compound, symmetry, system, method, remark, result
PtGeSe4, C2/m, holes, HSE06+SOC, -, highest power factor over relaxation time (300 K) 5.0 ×10¹⁰ W/(m K² s); highest power factor over relaxation time (600 K) 13 ×10¹⁰ W/(m K² s); highest power factor over relaxation time (900 K) 23 ×10¹⁰ W/(m K² s)
AlRhO₃, "P6₃/mmc, no. 194", free holes, r2SCAN+SOC, "The holes are so heavy that they may hop rather than move in bands, which the calculation assumes", highest power factor over relaxation time (300 K) 18 ×10¹⁰ W/(m K² s); highest power factor over relaxation time (600 K) 18 ×10¹⁰ W/(m K² s); highest power factor over relaxation time (900 K) 16 ×10¹⁰ W/(m K² s)
elpasolite CLYC, "Fm-3m, no. 225", free holes, r2SCAN+SOC, -, highest power factor over relaxation time (300 K) 27 ×10¹⁰ W/(m K² s); highest power factor over relaxation time (600 K) 43 ×10¹⁰ W/(m K² s); highest power factor over relaxation time (900 K) 50 ×10¹⁰ W/(m K² s)
Ag₅(PO₄)F₂, "Amm2, no. 38", free holes, r2SCAN+SOC, "The undoped crystal's own electrons and holes change the coefficient by 10 μV/K or more up to 10¹⁸ per cm³ at 300 K, up to 10¹⁹ at 600 K and up to 10²⁰ at 900 K, and the second set's often at heavier doping and lower temperature too. Those values, of which some even have their sign reversed, hang on the gap, and on giving electrons and holes the same relaxation time. r2SCAN usually makes a gap too narrow. HSE06 gives these bands a gap of 1.47 eV", highest power factor over relaxation time (300 K) 16 ×10¹⁰ W/(m K² s); highest power factor over relaxation time (600 K) 30 ×10¹⁰ W/(m K² s); highest power factor over relaxation time (900 K) 36 ×10¹⁰ W/(m K² s)
ordered In₀.₁₂₅Al₀.₈₇₅N, "Cm, no. 8", electrons as charge carriers, r2SCAN+SOC, -, highest power factor over relaxation time (300 K) 2.2 ×10¹⁰ W/(m K² s); highest power factor over relaxation time (600 K) 6.1 ×10¹⁰ W/(m K² s); highest power factor over relaxation time (900 K) 11 ×10¹⁰ W/(m K² s)
Ag₂In₂GeSe₆, "Cc, no. 9", free holes, r2SCAN+SOC, "The undoped crystal's own electrons and holes change the coefficient by 10 μV/K or more up to 10¹⁹ per cm³ at 900 K, and the second set's often at heavier doping and lower temperature too. Those values, of which some even have their sign reversed, hang on the gap, and on giving electrons and holes the same relaxation time. r2SCAN usually makes a gap too narrow. HSE06 gives these bands a gap of 1.34 eV", highest power factor over relaxation time (300 K) 5.4 ×10¹⁰ W/(m K² s); highest power factor over relaxation time (600 K) 14 ×10¹⁰ W/(m K² s); highest power factor over relaxation time (900 K) 21 ×10¹⁰ W/(m K² s)
anti-Ruddlesden-Popper Ba4Sb2O, I4/mmm, electrons, r2SCAN+SOC, "The undoped crystal's own electrons and holes change the coefficient by 10 μV/K or more up to 10¹⁸ per cm³ at 900 K, and the second set's often at heavier doping and lower temperature too. Those values hang on the gap, and on giving electrons and holes the same relaxation time. r2SCAN usually makes a gap too narrow. HSE06 gives these bands a gap of 0.95 eV", "highest power factor over relaxation time (with a coefficient of at least 100 microvolt per K, 300 K) 2.5 ×10¹⁰ W/(m K² s); highest power factor over relaxation time (with a coefficient of at least 100 microvolt per K, 600 K) 6.4 ×10¹⁰ W/(m K² s)"
Ca₄BiAsO, "I4mm, no. 107", electrons as charge carriers, r2SCAN+SOC, -, highest power factor over relaxation time (300 K) 3.8 ×10¹⁰ W/(m K² s); highest power factor over relaxation time (600 K) 12 ×10¹⁰ W/(m K² s); highest power factor over relaxation time (900 K) 23 ×10¹⁰ W/(m K² s)
hafnium molybdate, "P-3m1, no. 164", electrons as charge carriers, HSE06+SOC, -, "highest power factor over relaxation time (with a coefficient of at least 100 microvolt per K, 300 K) 9.4 ×10¹⁰ W/(m K² s)"
TmBi₂O₄Cl, "P4/mmm, no. 123", free holes, DFT-HSE06, -, "highest power factor over relaxation time (with a coefficient of at least 100 microvolt per K, 300 K) 9.7 ×10¹⁰ W/(m K² s)"
Sc4SeS5, C2/m, electrons, HSE06+SOC, -, highest power factor over relaxation time (300 K) 7.4 ×10¹⁰ W/(m K² s); highest power factor over relaxation time (600 K) 14 ×10¹⁰ W/(m K² s); highest power factor over relaxation time (900 K) 20 ×10¹⁰ W/(m K² s)
ordered SnSe₀.₂₅S₀.₇₅, "Pm, no. 6", electrons as charge carriers, r2SCAN+SOC, "The undoped crystal's own electrons and holes change the coefficient by 10 μV/K or more up to 10¹⁸ per cm³ at 900 K, and the second set's often at heavier doping and lower temperature too. Those values hang on the gap, and on giving electrons and holes the same relaxation time. r2SCAN usually makes a gap too narrow. HSE06 gives these bands a gap of 0.99 eV", "highest power factor over relaxation time (with a coefficient of at least 100 microvolt per K, 300 K) 4.7 ×10¹⁰ W/(m K² s); highest power factor over relaxation time (with a coefficient of at least 100 microvolt per K, 600 K) 44 ×10¹⁰ W/(m K² s)"
K2BaCr2O8, R-3m, electrons, HSE06+SOC, -, highest power factor over relaxation time (300 K) 14 ×10¹⁰ W/(m K² s); highest power factor over relaxation time (600 K) 16 ×10¹⁰ W/(m K² s); highest power factor over relaxation time (900 K) 15 ×10¹⁰ W/(m K² s)
Cu₂ZnSiTe₃S, "Cm, no. 8", electrons as charge carriers, r2SCAN+SOC, "The undoped crystal's own electrons and holes change the coefficient by 10 μV/K or more up to 10¹⁸ per cm³ at 600 K and up to 10¹⁹ at 900 K, and the second set's often at heavier doping and lower temperature too. Those values hang on the gap, and on giving electrons and holes the same relaxation time. r2SCAN usually makes a gap too narrow. HSE06 gives these bands a gap of 1.02 eV", highest power factor over relaxation time (300 K) 4.4 ×10¹⁰ W/(m K² s); highest power factor over relaxation time (600 K) 16 ×10¹⁰ W/(m K² s); highest power factor over relaxation time (900 K) 30 ×10¹⁰ W/(m K² s)
PbSO4, Pnma, holes, HSE06+SOC, -, "highest power factor over relaxation time (with a coefficient of at least 100 microvolt per K, 300 K) 14 ×10¹⁰ W/(m K² s)"
AgCuHgSnTe₄, "I-4, no. 82", electrons as charge carriers, HSE06+SOC, -, highest power factor over relaxation time (300 K) 3.5 ×10¹⁰ W/(m K² s); highest power factor over relaxation time (600 K) 11 ×10¹⁰ W/(m K² s); highest power factor over relaxation time (900 K) 18 ×10¹⁰ W/(m K² s)
post-aragonite SrCO3, Pmmn, electrons, HSE06+SOC, -, highest power factor over relaxation time (300 K) 37 ×10¹⁰ W/(m K² s); highest power factor over relaxation time (600 K) 63 ×10¹⁰ W/(m K² s); highest power factor over relaxation time (900 K) 75 ×10¹⁰ W/(m K² s)
CdInSbS, R3m, holes, r2SCAN+SOC, "The undoped crystal's own electrons and holes change the coefficient by 10 μV/K or more up to 10¹⁹ per cm³ at 300 K, up to 10¹⁹ at 600 K and up to 10²⁰ at 900 K, and the second set's often at heavier doping and lower temperature too. Those values hang on the gap, and on giving electrons and holes the same relaxation time. r2SCAN usually makes a gap too narrow. HSE06 gives these bands a gap of 0.04 eV", "highest power factor over relaxation time (with a coefficient of at least 100 microvolt per K, 600 K) 8.2 ×10¹⁰ W/(m K² s); highest power factor over relaxation time (with a coefficient of at least 100 microvolt per K, 900 K) 14 ×10¹⁰ W/(m K² s)"
BaMg₂Se₃, "Immm, no. 71", free holes, r2SCAN+SOC, -, "highest power factor over relaxation time (with a coefficient of at least 100 microvolt per K, 300 K) 3.2 ×10¹⁰ W/(m K² s)"
LaSb₅O₁₂, "R-3m, no. 166", electrons as charge carriers, HSE06+SOC, -, highest power factor over relaxation time (300 K) 20 ×10¹⁰ W/(m K² s); highest power factor over relaxation time (600 K) 32 ×10¹⁰ W/(m K² s); highest power factor over relaxation time (900 K) 35 ×10¹⁰ W/(m K² s)
InSiS₃, "C2/m, no. 12", electrons as charge carriers, HSE06+SOC, -, "highest power factor over relaxation time (with a coefficient of at least 100 microvolt per K, 300 K) 9.3 ×10¹⁰ W/(m K² s)"
TcP₃, "Pnma, no. 62", free holes, HSE06+SOC, -, highest power factor over relaxation time (300 K) 6.9 ×10¹⁰ W/(m K² s); highest power factor over relaxation time (600 K) 21 ×10¹⁰ W/(m K² s); highest power factor over relaxation time (900 K) 36 ×10¹⁰ W/(m K² s)
Ag₂In₂Te₃S, "C2, no. 5", electrons as charge carriers, r2SCAN+SOC, "The undoped crystal's own electrons and holes change the coefficient by 10 μV/K or more up to 10¹⁸ per cm³ at 900 K, and the second set's often at heavier doping and lower temperature too. Those values hang on the gap, and on giving electrons and holes the same relaxation time. r2SCAN usually makes a gap too narrow. HSE06 gives these bands a gap of 0.94 eV", highest power factor over relaxation time (300 K) 1.1 ×10¹⁰ W/(m K² s); highest power factor over relaxation time (600 K) 2.9 ×10¹⁰ W/(m K² s); highest power factor over relaxation time (900 K) 5.9 ×10¹⁰ W/(m K² s)
Ca₆ZrS₈, "Fm-3m, no. 225", free holes, r2SCAN+SOC, -, "highest power factor over relaxation time (with a coefficient of at least 100 microvolt per K, 300 K) 9.8 ×10¹⁰ W/(m K² s)"
Sr3CaO4, Pm-3m, electrons, r2SCAN+SOC, -, highest power factor over relaxation time (300 K) 11 ×10¹⁰ W/(m K² s); highest power factor over relaxation time (600 K) 30 ×10¹⁰ W/(m K² s); highest power factor over relaxation time (900 K) 55 ×10¹⁰ W/(m K² s)
LaBiOSe2, P4/nmm, electrons, r2SCAN+SOC, "The undoped crystal's own electrons and holes change the coefficient by 10 μV/K or more up to 10¹⁹ per cm³ at 600 K and up to 10¹⁹ at 900 K, and the second set's often at heavier doping and lower temperature too. Those values hang on the gap, and on giving electrons and holes the same relaxation time. r2SCAN usually makes a gap too narrow. HSE06 gives these bands a gap of 0.44 eV", "highest power factor over relaxation time (with a coefficient of at least 100 microvolt per K, 900 K) 35 ×10¹⁰ W/(m K² s)"
digallium pentatelluride, "I4/m, no. 87", free holes, HSE06+SOC, -, highest power factor over relaxation time (300 K) 33 ×10¹⁰ W/(m K² s); highest power factor over relaxation time (600 K) 58 ×10¹⁰ W/(m K² s); highest power factor over relaxation time (900 K) 71 ×10¹⁰ W/(m K² s)
GaBF₄, "Pnma, no. 62", free holes, HSE06+SOC, "The holes are so heavy that they may hop rather than move in bands, which the calculation assumes", highest power factor over relaxation time (300 K) 15 ×10¹⁰ W/(m K² s); highest power factor over relaxation time (600 K) 20 ×10¹⁰ W/(m K² s); highest power factor over relaxation time (900 K) 23 ×10¹⁰ W/(m K² s)
ZnTa₂N₄, "Fd-3m, no. 227", electrons as charge carriers, r2SCAN+SOC, "The undoped crystal's own electrons and holes change the coefficient by 10 μV/K or more up to 10¹⁸ per cm³ at 600 K and up to 10¹⁹ at 900 K, and the second set's often at heavier doping and lower temperature too. Those values hang on the gap, and on giving electrons and holes the same relaxation time. r2SCAN usually makes a gap too narrow. HSE06 gives these bands a gap of 1.10 eV", "highest power factor over relaxation time (with a coefficient of at least 100 microvolt per K, 900 K) 19 ×10¹⁰ W/(m K² s)"
K2ZrSi3O9, P63/m, electrons, HSE06+SOC, -, highest power factor over relaxation time (600 K) 13 ×10¹⁰ W/(m K² s); highest power factor over relaxation time (900 K) 21 ×10¹⁰ W/(m K² s)
BaMg₂Al₂N₄, "Cm, no. 8", free holes, HSE06+SOC, -, "highest power factor over relaxation time (with a coefficient of at least 100 microvolt per K, 300 K) 10 ×10¹⁰ W/(m K² s)"
BaSrAg₂As₂, "P-3m1, no. 164", free holes, HSE06+SOC, -, "highest power factor over relaxation time (with a coefficient of at least 100 microvolt per K, 300 K) 2.9 ×10¹⁰ W/(m K² s)"